First-principles data

When a Eu contact to InAlAs2(110) is calculated with r2SCAN with HSE06 band edges (remark: this method failed a lab check: a barrier's change between two contacts on one III–V crystal; this method failed a lab check: a barrier's change between two nitrides or other such compounds on Si or Ge), the ΦBn is 0.518 eV and the ΦBp is 0.842 eV. When cubic TiN(100) on hexagonal InN(11-20) is calculated with r2SCAN+rVV10 with HSE06 band edges (remark: this method failed a lab check: a barrier's change between two metals on one substrate), the ΦBn is -0.81 eV and the ΦBp is 1.49 eV.